Cu2Hg2SF6 [#227] / r2SCAN meta-GGA (remark: the magnetic order is undecided) / net magnetic moment: 2.00 μB per formula unit
Eu3(BO3)2 [#148] / r2SCAN meta-GGA / net magnetic moment: 21.00 μB per formula unit
Mn3Ir [#221] / DFT-LDA / net magnetic moment: 0.00 μB per formula unit
Ca3Se2S [#71] / r2SCAN meta-GGA / net magnetic moment: 0.00 μB per formula unit